| Formula | Space group | Method | E above hull [meV/atom] | Cohesive energy [eV atom⁻¹] | Total density of states (TDOS) at EF [per eV per atom] | Sommerfeld constant without mass enhancement [mJ/(mol K²)] | Density ρ [g cm⁻³] | Formation energy per atom including spin-orbit coupling [eV atom⁻¹] |
|---|---|---|---|---|---|---|---|---|
| monoclinic La₄Ir₂Pd | #12 | DFT-r2SCAN | 20 | 5.63 | 0.81 | 13.44 | 8.42 | -0.734 |